CsVBr3 (P6_3/mmc, #194)
functional: r2SCAN+SOC
μ_orb of V (spins ∥ c): -0.006 μB
V orbital moment for magnetization along the b axis: -0.004 μB

FeCo2B (Pnma, #62)
functional: r2SCAN+SOC
μ_orb of Co (spins ∥ c): 0.052 μB
Co orbital moment for magnetization along the b axis: 0.052 μB

Sr2CeCrO6 (P2_1/c, #14)
functional: r2SCAN+SOC
Ce orbital moment for magnetization along the b axis: -0.008 μB
Cr orbital moment for magnetization along the b axis: -0.034 μB

CsGdTe2 (R-3m, #166)
functional: r2SCAN+SOC
orbital moment of Gd for a-axis magnetisation: 0.019 μB

CrNi2Ru (Pmmn)
functional: r2SCAN+SOC
orbital moment of Ni for a-axis magnetisation: 0.005 μB
μ_orb of Ni (spins ∥ c): 0.011 μB

Nb2MnCo9 (P4/mmm, #123)
functional: r2SCAN+SOC
μ_orb of Nb (spins ∥ c): -0.006 μB
orbital moment of Nb for a-axis magnetisation: -0.006 μB

Zr5MnAs3 (P63/mcm)
functional: r2SCAN+SOC
μ_orb of Mn (spins ∥ c): 0.013 μB

TiNbMnFe (P4mm)
functional: r2SCAN+SOC
μ_orb of Ti (spins ∥ c): -0.006 μB
μ_orb of Nb (spins ∥ c): -0.003 μB
μ_orb of Mn (spins ∥ c): 0.003 μB
orbital moment of Ti for a-axis magnetisation: -0.007 μB
orbital moment of Nb for a-axis magnetisation: -0.003 μB

Sc2CoSi (Amm2, #38)
functional: r2SCAN+SOC
μ_orb of Co (spins ∥ c): 0.059 μB
orbital moment of Co for a-axis magnetisation: 0.055 μB

Hf2Ni3Rh3 (Pmmm)
functional: r2SCAN+SOC
Hf orbital moment for magnetization along the b axis: -0.005 μB

LiSr2Fe2N3 (C2/c, #15)
functional: r2SCAN+SOC
orbital moment of Fe with magnetisation in the [1 0 −0.69] direction: 0.031 μB
Fe orbital moment for magnetization along the b axis: 0.035 μB